Within r²SCAN, Ba2AuGe3 (Fmmm) is found to have a density of states at the Fermi level of 0.14 per eV per atom.

Within r²SCAN with HSE06 band edges, Tm on Zn's site in ZnWO3F2 (Cmcm) (remark: further charges may be stable) is found to have a 0–0 transition energy for hole capture starting from charge state 0 of 4.39 eV, a Franck–Condon shift for hole capture at charge 0 of 0.90 eV, a mean energy of the phonons coupled to hole capture by a centre of charge 0 of 99 meV, a S (Huang–Rhys, lower bound) for h⁺ capture at q = 0 of 9.1, a classical hole capture barrier (q = 0) of 3.39 eV and a PL peak position for radiative hole capture by the 0 charge state of 3.49 eV.

Y2Pd2Al (C2/c, #15) was studied in r²SCAN, where its stiffness coefficient c46 equals 5.6 GPa.

Au3Ge (Pmm2, #25) was studied in r²SCAN, where its hyperbolic window width equals 0.00 eV and its mean imaginary dielectric constant ε₂ due to interband transitions at wavelengths of 800 to 2500 nm equals 48.

Ba2Lu(BO3)2Cl (P21/m, #11) was studied in HSE06, where its calculated direct gap Eg^dir equals 5.94 eV and its calculated band gap including spin-orbit coupling equals 5.82 eV.

Within r²SCAN+rVV10, Rb3PaSb3Se8 (R-3m, #166) is found to have a hull distance of 51 meV/atom, a cohesive energy (E_coh) of 3.58 eV/atom, a density ρ of 5.06 g/cm^3 and an E_form (SOC) of -0.945 eV/atom.

MnRuPdAl (F-43m, #216) was studied in r²SCAN, where its modulus of rigidity equals 83.6 GPa, its Young modulus equals 218 GPa, its Poisson ratio equals 0.30, its density ρ equals 8.67 g/cm^3, its bulk modulus (K) equals 185 GPa and its A^U equals 0.85.

Within rev-vdW-DF2, RuIr8(NH3)2(AsS)8(S2) (P21/c, #14) is found to have a density ρ of 8.60 g/cm^3 and an E_compound − E_competing phases of 43 meV/atom.

Within r²SCAN+rVV10, CuSe6F2 (P-1, #2) is found to have a largest magnetic moment from the spin density integrated over an atomic sphere of 0.54 Bohr magnetons.

CuBe2GaS4 (I-42m, #121) was studied in r²SCAN, where its Fröhlich α (electrons) equals 0.564, its Eb (electron polaron) equals 33 meV, its valence-band Fröhlich constant equals 0.749 and its polaron binding energy Ep (holes) equals 44 meV.

Within r²SCAN with HSE06 band edges, the point defect V_O in Ba4AgAuO6 (Cmcm, #63) (site 8f at 0 0.27 0.61, in the growth that favours it most) (remark: further charges may be stable) is found to have a formation energy (charge +1, Fermi level at VBM) of 0.03 eV and a formation energy (charge 0, Fermi level at VBM) of 1.11 eV.

Within r²SCAN, Ni3Pd13Te2 (C2/m, #12) is found to have a modulus of rigidity of 35 GPa and a Young modulus of 97 GPa.